[r2SCAN] ReLi3H6 [Cmc2_1, no. 36]: m*h,∥c = 3.3 m0, mh* (∥ b) = 4.6 m0, hole effective mass along [100] = 37 m0
[r2SCAN+rVV10] C18H11BF2N2O2 [P2_1, no. 4]: mh* (∥ b) = 1.6 m0, hole effective mass along [100] = 2.5 m0
[r2SCAN+rVV10] C13H11Cl2N2Sb [P2_1/m, no. 11]: mh* (∥ b) = 5.9 m0, effective hole mass along a direction tilted 13° from the normal to the b–c plane = 7.1 m0, effective hole mass along a direction tilted 13° from the c axis = 13 m0
[r2SCAN+rVV10] C10H18N4O6 [P-1, no. 2]: hole effective mass along [100] = 5.2 m0
[r2SCAN+rVV10] Rb4ICl3 [I4/mmm, no. 139]: effective mass of holes in the a–b plane = 1.3 m0
[r2SCAN] MoGaO4F [P4/nmm, no. 129]: effective mass of holes in the a–b plane = 2.4 m0, m*h,∥c = 2.5 m0
[r2SCAN] CeTlRbF6 [P4_2nm, no. 102]: effective mass of holes in the a–b plane = 11 m0
[r2SCAN] Gd2MoO6 [I-42m]: effective mass of holes in the a–b plane = 1.8 m0, m*h,∥c = 45 m0